Computed values

compound	symmetry	theory	remark	result	observed
K3Cu2O4	Cmcm	r2SCAN	-	highest phonon frequency 649 cm-1; highest longitudinal phonon frequency at gamma 649 cm-1; mean phonon frequency 273 cm-1; Debye temperature of the mean phonon frequency 523 K; widest phonon gap 19 cm-1; zero point energy 50.7 meV/atom	-
X1-Lu2SiO5	-	r2SCAN	-	highest phonon frequency 1058 cm-1; highest longitudinal phonon frequency at gamma 1052 cm-1; mean phonon frequency 407 cm-1; Debye temperature of the mean phonon frequency 780 K; widest phonon gap 208 cm-1; zero point energy 75.6 meV/atom	-
Sb4Te3	R-3m, #166	r2SCAN+rVV10	may be too low, without LO-TO splitting	highest phonon frequency 177 cm-1	-
Mg5MnSe6	C2/m, #12	r2SCAN	-	highest phonon frequency 321 cm-1; highest longitudinal phonon frequency at gamma 319 cm-1; mean phonon frequency 160 cm-1; Debye temperature of the mean phonon frequency 306 K; widest phonon gap 0 cm-1; zero point energy 29.7 meV/atom	-
YGG (Y3Ga5O12)	-	r2SCAN	-	highest phonon frequency 750 cm-1; mean phonon frequency 365 cm-1; Debye temperature of the mean phonon frequency 701 K; widest phonon gap 21 cm-1; zero point energy 67.9 meV/atom; isochoric specific heat at 298 K 0.470 J/(g K)	Debye temperature 584.5 K (garnet)
orthorhombic ZnAs	-	r2SCAN	-	highest phonon frequency 261 cm-1; mean phonon frequency 151 cm-1; Debye temperature of the mean phonon frequency 289 K; widest phonon gap 12 cm-1; zero point energy 28.0 meV/atom; isochoric specific heat at 298 K 0.338 J/(g K)	-
AuS	C2/m, #12	r2SCAN+rVV10	-	highest phonon frequency 362 cm-1; mean phonon frequency 196 cm-1; Debye temperature of the mean phonon frequency 376 K; widest phonon gap 95 cm-1; zero point energy 36.5 meV/atom; isochoric specific heat at 298 K 0.197 J/(g K)	-
wolframite-type GaNbO4	-	r2SCAN	-	highest phonon frequency 851 cm-1; highest longitudinal phonon frequency at gamma 833 cm-1; mean phonon frequency 387 cm-1; Debye temperature of the mean phonon frequency 743 K; widest phonon gap 0 cm-1; zero point energy 72.0 meV/atom	-
YCo4B	P6/mmm, #191	r2SCAN	-	highest phonon frequency 618 cm-1; mean phonon frequency 242 cm-1; Debye temperature of the mean phonon frequency 465 K; widest phonon gap 115 cm-1; zero point energy 45.0 meV/atom; isochoric specific heat at 298 K 0.391 J/(g K)	-
K2LiInAs2	Cmce, #64	r2SCAN+rVV10	-	highest phonon frequency 326 cm-1; mean phonon frequency 150 cm-1; Debye temperature of the mean phonon frequency 288 K; widest phonon gap 48 cm-1; zero point energy 27.9 meV/atom; isochoric specific heat at 298 K 0.406 J/(g K)	-
CaSc2Se4	P2/m	r2SCAN+rVV10	-	highest phonon frequency 317 cm-1; highest longitudinal phonon frequency at gamma 317 cm-1; mean phonon frequency 164 cm-1; Debye temperature of the mean phonon frequency 314 K; widest phonon gap 0 cm-1; zero point energy 30.4 meV/atom	-
Ba2YInTe5	Cmc21, #36	r2SCAN+rVV10	-	highest phonon frequency 202 cm-1; mean phonon frequency 96 cm-1; Debye temperature of the mean phonon frequency 184 K; widest phonon gap 8 cm-1; zero point energy 17.8 meV/atom; isochoric specific heat at 298 K 0.197 J/(g K)	-
Zr3GeO8	I-42m, #121	r2SCAN	-	highest phonon frequency 799 cm-1; highest longitudinal phonon frequency at gamma 798 cm-1; mean phonon frequency 392 cm-1; Debye temperature of the mean phonon frequency 752 K; widest phonon gap 7 cm-1; zero point energy 72.9 meV/atom	-
La2(SeO4)3	R-3c, #167	r2SCAN	-	highest phonon frequency 976 cm-1; highest longitudinal phonon frequency at gamma 976 cm-1; mean phonon frequency 368 cm-1; Debye temperature of the mean phonon frequency 705 K; widest phonon gap 413 cm-1; zero point energy 68.4 meV/atom	-
BaY2Si3O10	P21/m, #11	r2SCAN	-	highest phonon frequency 1084 cm-1; highest longitudinal phonon frequency at gamma 1084 cm-1; mean phonon frequency 442 cm-1; Debye temperature of the mean phonon frequency 848 K; widest phonon gap 135 cm-1; zero point energy 82.2 meV/atom	-
γ-MgAgSb	-	r2SCAN+rVV10	-	highest phonon frequency 241 cm-1; mean phonon frequency 131 cm-1; Debye temperature of the mean phonon frequency 251 K; widest phonon gap 24 cm-1; zero point energy 24.4 meV/atom; isochoric specific heat at 298 K 0.283 J/(g K)	-
BiInNbO6	P42nm, #102	r2SCAN	has imaginary modes; may be too low, without LO-TO splitting	highest phonon frequency 767 cm-1	-
BaNiSn3	I4mm	r2SCAN	-	highest phonon frequency 198 cm-1; mean phonon frequency 113 cm-1; Debye temperature of the mean phonon frequency 217 K; widest phonon gap 10 cm-1; zero point energy 21.0 meV/atom; isochoric specific heat at 298 K 0.220 J/(g K)	-
LiNbO3-type MnSnO3	-	r2SCAN+U	-	highest phonon frequency 695 cm-1; mean phonon frequency 338 cm-1; Debye temperature of the mean phonon frequency 648 K; widest phonon gap 34 cm-1; zero point energy 62.8 meV/atom; isochoric specific heat at 298 K 0.442 J/(g K)	-
Ba2ZnN2	I4/mmm, #139	r2SCAN	-	highest phonon frequency 755 cm-1; highest longitudinal phonon frequency at gamma 755 cm-1; mean phonon frequency 210 cm-1; Debye temperature of the mean phonon frequency 403 K; widest phonon gap 294 cm-1; zero point energy 39.1 meV/atom	-
Sr11In3Ga4	Fm-3m	r2SCAN	-	highest phonon frequency 198 cm-1; mean phonon frequency 89 cm-1; Debye temperature of the mean phonon frequency 171 K; widest phonon gap 46 cm-1; zero point energy 16.6 meV/atom; isochoric specific heat at 298 K 0.278 J/(g K)	-
ScZr2	Cmcm	r2SCAN	-	highest phonon frequency 227 cm-1; mean phonon frequency 146 cm-1; Debye temperature of the mean phonon frequency 281 K; widest phonon gap 0 cm-1; zero point energy 27.2 meV/atom; isochoric specific heat at 298 K 0.315 J/(g K)	-
MgFeCr4O8	Cm	r2SCAN+U	-	highest phonon frequency 698 cm-1; highest longitudinal phonon frequency at gamma 698 cm-1; mean phonon frequency 408 cm-1; Debye temperature of the mean phonon frequency 782 K; widest phonon gap 24 cm-1; zero point energy 75.9 meV/atom	-
TbWB4	Pbam, #55	r2SCAN	-	highest phonon frequency 877 cm-1; mean phonon frequency 464 cm-1; Debye temperature of the mean phonon frequency 890 K; widest phonon gap 104 cm-1; zero point energy 86.2 meV/atom; isochoric specific heat at 298 K 0.255 J/(g K)	-
MgNi2-type ScFe2	-	r2SCAN	-	highest phonon frequency 309 cm-1; mean phonon frequency 204 cm-1; Debye temperature of the mean phonon frequency 392 K; widest phonon gap 0 cm-1; zero point energy 38.0 meV/atom; isochoric specific heat at 298 K 0.439 J/(g K)	-
half-Heusler HoPtSb	-	r2SCAN	-	highest phonon frequency 175 cm-1; highest longitudinal phonon frequency at gamma 153 cm-1; mean phonon frequency 117 cm-1; Debye temperature of the mean phonon frequency 225 K; widest phonon gap 0 cm-1; zero point energy 21.8 meV/atom	-
Ag2S	P21212, #18	r2SCAN+rVV10	-	highest phonon frequency 305 cm-1; highest longitudinal phonon frequency at gamma 292 cm-1; mean phonon frequency 134 cm-1; Debye temperature of the mean phonon frequency 257 K; widest phonon gap 42 cm-1; zero point energy 24.9 meV/atom	Ag2S (α, monoclinic, P21/c): Debye temperature 70 K
NbSe3	P21/m	r2SCAN+rVV10	-	highest phonon frequency 318 cm-1; mean phonon frequency 170 cm-1; Debye temperature of the mean phonon frequency 325 K; widest phonon gap 0 cm-1; zero point energy 31.6 meV/atom; isochoric specific heat at 298 K 0.284 J/(g K)	-
CuAl3Se5	P1, #1	r2SCAN	-	highest phonon frequency 426 cm-1; highest longitudinal phonon frequency at gamma 423 cm-1; mean phonon frequency 200 cm-1; Debye temperature of the mean phonon frequency 383 K; widest phonon gap 77 cm-1; zero point energy 37.1 meV/atom	-
Mg6NiO8	Fm-3m	r2SCAN+U	-	highest phonon frequency 689 cm-1; highest longitudinal phonon frequency at gamma 689 cm-1; mean phonon frequency 418 cm-1; Debye temperature of the mean phonon frequency 801 K; widest phonon gap 0 cm-1; zero point energy 77.7 meV/atom	-
monoclinic TiO	-	r2SCAN+U	may be too low, without LO-TO splitting	highest phonon frequency 595 cm-1	-
AlAsO4	I-4, #82	r2SCAN	-	highest phonon frequency 1036 cm-1; highest longitudinal phonon frequency at gamma 1036 cm-1; mean phonon frequency 467 cm-1; Debye temperature of the mean phonon frequency 895 K; widest phonon gap 263 cm-1; zero point energy 86.8 meV/atom	-